DFT results

r2SCAN+rVV10 predicts that Li2RuBr6 (P-31m) has a field gradient's asymmetry (Br) of 0.26, a quadrupole coupling size (Br) of 265 MHz and a highest NQR line (Br) of 134 MHz. DFT-LDA predicts that a neutral P antisite on the I site (P_I) in Ba2PI (R-3m) (28-atom cell) has a net spin moment of the cell of 2 μB and a largest spin moment on one atom of 1.052 μB. hybrid DFT (HSE06) gives Rb6Pd2O5 (Cm) a theoretical least direct gap of 1.65 eV and a theoretical band gap with spin-orbit coupling of 1.58 eV. r2SCAN+DMFT at 600 K with a fixed double counting, paramagnetic predicts that Fe4Pt (I4/m) (double counting: fixed, kelvin: 600) has a paramagnet's gap by DMFT of 0.0 eV. DFT (r2SCAN) gives GdSF (gadolinium sulfofluoride) (P4/nmm) (at 600 K) a cubic forces at classical thermal displacements percent of harmonic of 19, a four phonon percent of heat carrying phonons scattering of 11 and a tunnelling percent of conductivity of 10. HSE06 + spin-orbit coupling gives holes in BaSi7N10 (Pc) a Seebeck coefficient at 300 K (doping 1e+18 per cm³) of 654 μV/K, a Seebeck coefficient at 300 K (doping 1e+19 per cm³) of 457 μV/K, a Seebeck coefficient at 300 K (doping 1e+20 per cm³) of 263 μV/K and a Seebeck coefficient at 300 K (doping 1e+21 per cm³) of 93 μV/K. r2SCAN + spin-orbit coupling predicts that Rb2PbZrSe4 (P2/m) has a valence spin splitting of 0.00 meV, a valence spin splitting coefficient α of 0.00 eV Å, a conduction spin splitting of 0.00 meV and a conduction spin splitting coefficient α of 0.00 eV Å. DFT (r2SCAN) predicts that the (001) surface of BaCuSi2O6 (I4/mmm) has a surface energy of 0.60 J/m². DFT (r2SCAN) predicts that Zr6NiS2 (P-62m) has a plasma frequency of 3.03 eV, a rms Fermi velocity of 3.53 ×10⁵ m/s, a resistivity times mean free path of 20.6 ×10⁻¹⁶ Ω m², a lowest plasma frequency of 1.53 eV, a highest plasma frequency of 4.78 eV and a resistivity times mean free path along best axis of 8.54 ×10⁻¹⁶ Ω m². DFT (r2SCAN) predicts that CaPbCdO2Cl2 (Cm) has a lowest optical phonon at the zone centre (negative if imaginary) of 64.71 cm⁻¹, a mean electronic relative permittivity of 3.900 and a long-wavelength refractive index (mean over directions) of 1.975. r2SCAN+SOC gives SrNiMnZn (R3m) a density of states within about 0.2 eV of the Fermi level of 0.633 states/eV per atom, a largest spin moment on one atom of 3.913 μB and a largest orbital moment on one atom, in size of 0.024 μB. DFT (PBEsol) predicts that PdCu4Bi (F-43m) has a Poisson's ratio (Hill average) of 0.397, a longitudinal speed of sound in a polycrystal of 3.985 km/s, a transverse speed of sound in a polycrystal of 1.645 km/s and an elastic Debye temperature of 228.8 K.